Computed values

Sn₃Pd₄ScSr₂ (P4̄m2) was studied in r2SCAN, where its shear modulus equals 22.1 GPa, its Young's modulus equals 60.8 GPa, its Poisson ratio equals 0.37, its density equals 7.18 g/cm³, its hydrostatic bulk modulus equals 80.1 GPa and its universal anisotropy index equals 0.28. Within HSE06, PtAsS (Pca2₁) is found to have a theoretical band gap with spin-orbit coupling of 0.00 eV.